DFT results

| crystal | space group | functional | remark | Pugh's ductility index (B/G) | longitudinal sound velocity v_L [km s⁻¹] | shear sound velocity [km s⁻¹] | average acoustic velocity [km s⁻¹] | Θ_D [K] | minimum lattice thermal conductivity [W m-1 K-1] |
|---|---|---|---|---|---|---|---|---|---|
| SrGa | P1̄, triclinic | r2SCAN | metallic, and in good metals electrons carry most of the heat | 1.72 | 3.63 | 2.08 | 2.31 | 223 | 0.45 |
| C8H12MnN10O2 | Cc | r2SCAN+rVV10 | - | 2.26 | 4.17 | 2.20 | 2.46 | 343 | 1.0 |
| Ca2ZrPd9 | P4/mmm | r2SCAN | metallic, and in good metals electrons carry most of the heat | 2.62 | 4.51 | 2.27 | 2.54 | 296 | 0.77 |
| double perovskite NaLa₂TaO₆ | - | r2SCAN | - | 1.95 | 5.15 | 2.85 | 3.17 | 393 | 1.0 |